Computed values

r2SCAN+rVV10 run on rhombohedral Cl1 Er1 H1 [R3̄m, #166] finished: shear modulus = 20.5 GPa, Young's modulus = 52.3 GPa, negative ratio of transverse to axial strain = 0.28, D_calc = 6.43 g/cm3, bulk modulus B = 33.2 GPa
r2SCAN run on TmNi6Ge6 [Immm] finished: shear modulus = 74 GPa, Young's modulus = 191 GPa